Cs2Mn3Te4 (Ibam) by r²SCAN+rVV10 → band gap pressure coefficient -89.1 meV/GPa, calculated hydrostatic deformation potential of the gap (dE_g/dlnV) 1.96 eV, calculated aV (lowest direct gap) 2.06 eV, log-log slope of magnetic moment versus volume 0.14, bulk modulus of elasticity 22.0 GPa
Ba3Cr2WO9 (P6_3/mmc) by r²SCAN+U → band gap pressure coefficient -21.6 meV/GPa, calculated hydrostatic deformation potential of the gap (dE_g/dlnV) 3.04 eV, calculated aV (lowest direct gap) 2.90 eV, log-log slope of magnetic moment versus volume 0.26, bulk modulus of elasticity 140 GPa
Rb2Nb2P2S11 (P21/m) by r²SCAN+rVV10 → band gap pressure coefficient -28.8 meV/GPa, calculated hydrostatic deformation potential of the gap (dE_g/dlnV) 0.51 eV, calculated aV (lowest direct gap) 0.50 eV, bulk modulus of elasticity 17.6 GPa
SrCaPdO3 (Imm2) by DFT-r2SCAN → band gap pressure coefficient 3.9 meV/GPa, calculated hydrostatic deformation potential of the gap (dE_g/dlnV) -0.43 eV, calculated aV (lowest direct gap) -1.50 eV, bulk modulus of elasticity 110 GPa
tetradymite (Bi14Te13S8) (R-3) by r²SCAN+rVV10 → band gap pressure coefficient -148 meV/GPa, calculated hydrostatic deformation potential of the gap (dE_g/dlnV) 3.90 eV, calculated aV (lowest direct gap) 3.90 eV, bulk modulus of elasticity 26.3 GPa
ZnPdO3 (R-3) by DFT-r2SCAN → band gap pressure coefficient 7.8 meV/GPa, calculated hydrostatic deformation potential of the gap (dE_g/dlnV) -1.42 eV, calculated aV (lowest direct gap) -1.59 eV, bulk modulus of elasticity 181 GPa
C14H12CoF2O6 (P2_1/c) by r²SCAN+rVV10 → band gap pressure coefficient -45.2 meV/GPa, calculated hydrostatic deformation potential of the gap (dE_g/dlnV) 0.73 eV, calculated aV (lowest direct gap) 0.73 eV, log-log slope of magnetic moment versus volume -0.01, bulk modulus of elasticity 16.2 GPa
HfNiGe (F-43m) by DFT-r2SCAN → band gap pressure coefficient 6.9 meV/GPa, calculated hydrostatic deformation potential of the gap (dE_g/dlnV) -1.08 eV, calculated aV (lowest direct gap) 0.27 eV, bulk modulus of elasticity 157 GPa
C30H46 (P-1) by r²SCAN+rVV10 → band gap pressure coefficient -62.7 meV/GPa, calculated hydrostatic deformation potential of the gap (dE_g/dlnV) 0.71 eV, calculated aV (lowest direct gap) 0.55 eV, bulk modulus of elasticity 11.3 GPa
YZnPO (P4/nmm) by DFT-r2SCAN → band gap pressure coefficient -8.8 meV/GPa, calculated hydrostatic deformation potential of the gap (dE_g/dlnV) 0.75 eV, calculated aV (lowest direct gap) 0.75 eV, bulk modulus of elasticity 86.2 GPa
Rb3Al2(PO4)3 (Cmc2_1) by DFT-r2SCAN → band gap pressure coefficient 106 meV/GPa, calculated hydrostatic deformation potential of the gap (dE_g/dlnV) -3.30 eV, calculated aV (lowest direct gap) -3.31 eV, bulk modulus of elasticity 31.0 GPa
C8H10N4NiO6S2 (P-1) by r²SCAN+rVV10 → band gap pressure coefficient 20.4 meV/GPa, calculated hydrostatic deformation potential of the gap (dE_g/dlnV) -0.60 eV, calculated aV (lowest direct gap) -0.60 eV, log-log slope of magnetic moment versus volume -0.02, bulk modulus of elasticity 29.6 GPa
Cu3AuF8 (P-1) by DFT-r2SCAN → band gap pressure coefficient -53.4 meV/GPa, calculated hydrostatic deformation potential of the gap (dE_g/dlnV) 0.91 eV, calculated aV (lowest direct gap) 0.94 eV, log-log slope of magnetic moment versus volume -0.15, bulk modulus of elasticity 17.0 GPa
MgTa2S4 (Imm2) by DFT-r2SCAN → band gap pressure coefficient 7.0 meV/GPa, calculated hydrostatic deformation potential of the gap (dE_g/dlnV) -0.68 eV, calculated aV (lowest direct gap) -0.39 eV, bulk modulus of elasticity 98.3 GPa
iron(III) sulphate (Fe2(SO4)3) (R-3) by r²SCAN+U → band gap pressure coefficient 38.3 meV/GPa, calculated hydrostatic deformation potential of the gap (dE_g/dlnV) -1.97 eV, calculated aV (lowest direct gap) -2.00 eV, log-log slope of magnetic moment versus volume -0.01, bulk modulus of elasticity 51.4 GPa
C4H6AgN3O5 (Pnma) by r²SCAN+rVV10 → band gap pressure coefficient -137 meV/GPa, calculated hydrostatic deformation potential of the gap (dE_g/dlnV) 3.54 eV, calculated aV (lowest direct gap) 3.88 eV, bulk modulus of elasticity 25.8 GPa
La2SeS2 (Immm) by r²SCAN+rVV10 → band gap pressure coefficient -32.8 meV/GPa, calculated hydrostatic deformation potential of the gap (dE_g/dlnV) 1.65 eV, calculated aV (lowest direct gap) 2.19 eV, bulk modulus of elasticity 50.3 GPa
BiCuO3 (P2_1/c) by DFT-r2SCAN → band gap pressure coefficient -11.8 meV/GPa, calculated hydrostatic deformation potential of the gap (dE_g/dlnV) 0.54 eV, calculated aV (lowest direct gap) 0.98 eV, bulk modulus of elasticity 45.9 GPa
Y2MgCrO6 (P-1) by r²SCAN+U → band gap pressure coefficient -2.4 meV/GPa, calculated hydrostatic deformation potential of the gap (dE_g/dlnV) 0.38 eV, calculated aV (lowest direct gap) 0.36 eV, log-log slope of magnetic moment versus volume 0.35, bulk modulus of elasticity 161 GPa
Na2ZrMo3O12 (C2/c) by DFT-r2SCAN → band gap pressure coefficient -32.5 meV/GPa, calculated hydrostatic deformation potential of the gap (dE_g/dlnV) 1.74 eV, bulk modulus of elasticity 53.4 GPa
YPSe (Pnma) by DFT-r2SCAN → band gap pressure coefficient -27.9 meV/GPa, calculated hydrostatic deformation potential of the gap (dE_g/dlnV) 2.09 eV, calculated aV (lowest direct gap) 1.29 eV, bulk modulus of elasticity 75.1 GPa
hexagonal yttrium(III) hydride (P6_3cm) by DFT-r2SCAN → band gap pressure coefficient -28.8 meV/GPa, calculated hydrostatic deformation potential of the gap (dE_g/dlnV) 2.33 eV, calculated aV (lowest direct gap) 2.33 eV, bulk modulus of elasticity 81.0 GPa; vs experiment: YH3 (P-3c1): bulk modulus = 77.5 GPa
SnGe2O4 (P4_2/mbc) by DFT-r2SCAN → band gap pressure coefficient 26.4 meV/GPa, calculated hydrostatic deformation potential of the gap (dE_g/dlnV) -1.92 eV, calculated aV (lowest direct gap) -2.40 eV, bulk modulus of elasticity 72.5 GPa
AgGa(SO4)2 (C2/m) by DFT-r2SCAN → band gap pressure coefficient 64.7 meV/GPa, calculated hydrostatic deformation potential of the gap (dE_g/dlnV) -2.51 eV, bulk modulus of elasticity 38.8 GPa
Cs2Na2IrO4 (C2/m) by DFT-r2SCAN → band gap pressure coefficient -5.7 meV/GPa, calculated hydrostatic deformation potential of the gap (dE_g/dlnV) 0.28 eV, calculated aV (lowest direct gap) 0.36 eV, log-log slope of magnetic moment versus volume 0.07, bulk modulus of elasticity 48.0 GPa
C13H9BCl3N (P-1) by r²SCAN+rVV10 → band gap pressure coefficient -131 meV/GPa, calculated hydrostatic deformation potential of the gap (dE_g/dlnV) 1.61 eV, calculated aV (lowest direct gap) 1.61 eV, bulk modulus of elasticity 12.4 GPa
AgGaSiSe4 (I-4) by r²SCAN+rVV10 → band gap pressure coefficient 57.3 meV/GPa, calculated hydrostatic deformation potential of the gap (dE_g/dlnV) -2.35 eV, calculated aV (lowest direct gap) -2.54 eV, bulk modulus of elasticity 41.0 GPa
C31H32BrN3O3 (P1) by r²SCAN+rVV10 → band gap pressure coefficient -86.2 meV/GPa, calculated hydrostatic deformation potential of the gap (dE_g/dlnV) 0.98 eV, calculated aV (lowest direct gap) 0.92 eV, bulk modulus of elasticity 11.4 GPa
C16H12N2O8Zn (Fdd2) by r²SCAN+rVV10 → band gap pressure coefficient 11.8 meV/GPa, calculated hydrostatic deformation potential of the gap (dE_g/dlnV) -0.23 eV, calculated aV (lowest direct gap) -0.30 eV, bulk modulus of elasticity 19.7 GPa
CuC3N7H4 (P-1) by r²SCAN+rVV10 → band gap pressure coefficient -2.1 meV/GPa, calculated hydrostatic deformation potential of the gap (dE_g/dlnV) 0.04 eV, calculated aV (lowest direct gap) -0.21 eV, log-log slope of magnetic moment versus volume 0.07, bulk modulus of elasticity 16.6 GPa
C24H18CuN8O2 (P-1) by r²SCAN+rVV10 → band gap pressure coefficient -8.5 meV/GPa, calculated hydrostatic deformation potential of the gap (dE_g/dlnV) 0.13 eV, calculated aV (lowest direct gap) 0.23 eV, bulk modulus of elasticity 15.5 GPa
C15H12CdN4O4 (P-1) by r²SCAN+rVV10 → band gap pressure coefficient -140 meV/GPa, calculated hydrostatic deformation potential of the gap (dE_g/dlnV) 2.51 eV, calculated aV (lowest direct gap) 2.58 eV, bulk modulus of elasticity 17.9 GPa